Simulation summary

Calculations on AgAl in which Pd and Zn respectively replace 4 of 10 Ag and 5 of 10 Al atoms with DFT-r2SCAN (remark: it fails the test of stability) yield a relative volume change upon formation from the pure elements of -0.765 %, a formation energy of -0.168 eV/atom and an energy above the convex hull of competing phases of 0.24 eV/atom.
Calculations on Cu6Sn5 with 2/12 substitution of Cu atoms by Pd with DFT-r2SCAN yield a relative volume change upon formation from the pure elements of -6.15 %, a formation energy of -0.1417 eV/atom and an energy above the convex hull of competing phases of 0.0010 eV/atom.
With DFT-r2SCAN, we obtain for AuSn2 with 8/16 substitution of Sn atoms by Ga a relative volume change upon formation from the pure elements of 2.25 %, a formation energy of -0.164 eV/atom and an energy above the convex hull of competing phases of 0.035 eV/atom.
With DFT-r2SCAN, we obtain for CuAl2 in which Zn and Sb respectively replace 3 of 8 Cu and 6 of 16 Al atoms (remark: it fails the test of stability) a relative volume change upon formation from the pure elements of 1.24 %, a formation energy of 0.0667 eV/atom and an energy above the convex hull of competing phases of 0.29 eV/atom.
Calculations on AuIn2 in which Cu and Sb respectively replace 1 of 7 Au and 6 of 14 In atoms with DFT-r2SCAN (remark: it fails the test of stability) yield a relative volume change upon formation from the pure elements of -0.0872 %, a formation energy of -0.1013 eV/atom and an energy above the convex hull of competing phases of 0.10 eV/atom.
Calculations on PdZn with DFT-r2SCAN yield a relative volume change upon formation from the pure elements of -5.14 %, a formation energy of -116.26 kJ/mol, an energy above the convex hull of competing phases of -45.46 kJ/mol, a Young modulus of 162.700 GPa, a bulk modulus (K) of 160.4 GPa and a G of 61.1 GPa.
Calculations on AuAl with 1/12 substitution of Au atoms by Co with DFT-r2SCAN yield a relative volume change upon formation from the pure elements of 2.40 %, a formation energy of -0.381 eV/atom and an energy above the convex hull of competing phases of 0.034 eV/atom.
With DFT-r2SCAN, we obtain for PtIn2 with 2/7 substitution of Pt atoms by Au a relative volume change upon formation from the pure elements of -2.20 %, a formation energy of -0.530 eV/atom and an energy above the convex hull of competing phases of -0.0056 eV/atom.
Calculations on Pd3Sn with 1/5 substitution of Sn atoms by Al with DFT-r2SCAN yield a relative volume change upon formation from the pure elements of -10.15 %, a formation energy of -0.5481 eV/atom and an energy above the convex hull of competing phases of 0.0162 eV/atom.
With DFT-r2SCAN, we obtain for PdSn2 a relative volume change upon formation from the pure elements of -6.52 %, a formation energy of -121.41 kJ/mol and an energy above the convex hull of competing phases of -7.08 kJ/mol.
Calculations on AuSn with Co on 1 of 10 Au sites and Sb on 5 of 10 Sn sites with DFT-r2SCAN (remark: it fails the test of stability) yield a relative volume change upon formation from the pure elements of -1.61 %, a formation energy of -0.0830 eV/atom and an energy above the convex hull of competing phases of 0.052 eV/atom.
Calculations on Cu3Sn with 6/30 substitution of Cu atoms by Ni with DFT-r2SCAN yield a relative volume change upon formation from the pure elements of -10.9 %, a formation energy of -0.0371 eV/atom and an energy above the convex hull of competing phases of 0.055 eV/atom.
With DFT-r2SCAN, we obtain for Ni2Al3 with 1/8 substitution of Ni atoms by Co a relative volume change upon formation from the pure elements of -1.92 %, a formation energy of -0.610 eV/atom and an energy above the convex hull of competing phases of 0.010 eV/atom.
With DFT-r2SCAN, we obtain for PdAl2 with Ag on 3 of 7 Pd sites a relative volume change upon formation from the pure elements of 11.2 %, a formation energy of -0.374 eV/atom and an energy above the convex hull of competing phases of 0.020 eV/atom.
With DFT-r2SCAN, we obtain for Cu2Sb in which Ni and Bi respectively replace 2 of 16 Cu and 2 of 8 Sb atoms a relative volume change upon formation from the pure elements of -12.08 %, a formation energy of 0.0293 eV/atom and an energy above the convex hull of competing phases of 0.0780 eV/atom.
Calculations on Au3In with 2/6 substitution of In atoms by Pb with DFT-r2SCAN (remark: it fails the test of stability) yield a relative volume change upon formation from the pure elements of -2.26 %, a formation energy of -0.0934 eV/atom and an energy above the convex hull of competing phases of 0.018 eV/atom.
Calculations on Pt2Al3 with DFT-r2SCAN yield a relative volume change upon formation from the pure elements of 1.74 %, a formation energy of -525 kJ/mol and an energy above the convex hull of competing phases of -28.5 kJ/mol.
Calculations on PtSn with Ni on 2 of 10 Pt sites with DFT-r2SCAN yield a relative volume change upon formation from the pure elements of -6.04 %, a formation energy of -0.594 eV/atom and an energy above the convex hull of competing phases of -0.0034 eV/atom.
With DFT-r2SCAN, we obtain for Pd2In in which Au and Zn respectively replace 6 of 16 Pd and 4 of 8 In atoms a relative volume change upon formation from the pure elements of -6.98 %, a formation energy of -0.437 eV/atom and an energy above the convex hull of competing phases of 0.0079 eV/atom.
With DFT-r2SCAN, we obtain for AgZn with Cu on 2 of 10 Ag sites and Ga on 3 of 10 Zn sites a relative volume change upon formation from the pure elements of -4.88 %, a formation energy of -0.00511 eV/atom and an energy above the convex hull of competing phases of 0.042 eV/atom.
Calculations on Cu9In4 with Ni on 11 of 36 Cu sites and Zn on 6 of 16 In sites with DFT-r2SCAN (remark: it fails the test of stability) yield a relative volume change upon formation from the pure elements of -7.85 %, a formation energy of -0.0632 eV/atom and an energy above the convex hull of competing phases of 0.0574 eV/atom.
Calculations on PtAl with 3/12 substitution of Al atoms by Ga with DFT-r2SCAN yield a relative volume change upon formation from the pure elements of -8.83 %, a formation energy of -1.002 eV/atom and an energy above the convex hull of competing phases of -0.00019 eV/atom.
Calculations on Pd13Ga5 with DFT-r2SCAN yield a relative volume change upon formation from the pure elements of -9.01 %, a formation energy of -985.0 kJ/mol, an energy above the convex hull of competing phases of -7.6 kJ/mol, a Young modulus of 143.800 GPa, a bulk modulus (K) of 168.5 GPa and a G of 52.9 GPa.
Calculations on NiIn with Ag on 1 of 12 Ni sites with DFT-r2SCAN yield a relative volume change upon formation from the pure elements of -6.54 %, a formation energy of -0.1925 eV/atom and an energy above the convex hull of competing phases of 0.0208 eV/atom.